crystal, symmetry, system, method, static refractive index in the independent-particle approximation, long-wavelength birefringence in the independent-particle approximation
Zn3(AsO4)2, P21/c, "gap: HSE06, wavelength: 589, thickness: 500", "r2SCAN with independent particles and HSE06's gap, at long wavelengths", 1.722, 0.035
LaBiTc2O10, #1, "gap: HSE06, wavelength: 589, thickness: 500", "r2SCAN with independent particles and HSE06's gap, at long wavelengths", 2.17, 0.043
LiBeVO4, #82, "gap: HSE06, wavelength: 589, thickness: 500", "r2SCAN+U with independent particles and HSE06's gap, at long wavelengths", 1.90, 0.045